DFT results

| Crystal | Symmetry | Case | Theory | Remark | Result |
|---|---|---|---|---|---|
| La2O2(O2) | C2/m, no. 12 | vacant O site, site 4i at 0.15 0 0.86 | hybrid DFT (HSE06) | - | transition level above valence band (0/-2) 2.33 eV; transition level below conduction band (0/-2) 2.95 eV |
| BaY4Si5O17 | P21/m, no. 11 | F on the O site, site 4f at 0.36 0.67 0.7 | hybrid DFT (HSE06) | - | transition level above valence band (+1/-1) 4.98 eV; transition level below conduction band (+1/-1) 1.67 eV |
| Rb3Tl2I5 | C2/m, no. 12 | Ba on the Tl site | hybrid DFT (HSE06) | - | transition level above valence band (+1/0) 3.68 eV; transition level below conduction band (+1/0) 0.13 eV |
| Mg3ZnTe4 | P-43m | interstitial H | DD-RSH-CAM | - | transition level above valence band (+1/-1) 1.71 eV; transition level below conduction band (+1/-1) 1.76 eV |
| monoclinic ZrO2 | - | Na on the Zr site | DD-RSH-CAM | further charges may be stable | transition level above valence band (+1/0) 1.38 eV; transition level below conduction band (+1/0) 4.89 eV; transition level above valence band (0/-3) 2.30 eV; transition level below conduction band (0/-3) 3.97 eV |
| Ti2SnO6 | P-31m | interstitial H | DD-RSH-CAM | - | transition level above valence band (+1/0) 4.37 eV; transition level below conduction band (+1/0) 0.00 eV |
| Bi4Ta2O11 | P-1, no. 2 | Ti on the Ta site, site 2i at 0.42 0.7 0.69 | hybrid DFT (HSE06) | - | transition level above valence band (-1/-2) 3.54 eV; transition level below conduction band (-1/-2) 0.51 eV |
| MgHf2O5 | Cmcm, no. 63 | Nb on the Hf site | hybrid DFT (HSE06) | - | transition level above valence band (+1/0) 3.99 eV; transition level below conduction band (+1/0) 2.46 eV; transition level above valence band (0/-1) 5.22 eV; transition level below conduction band (0/-1) 1.23 eV; transition level above valence band (-1/-2) 6.37 eV; transition level below conduction band (-1/-2) 0.08 eV |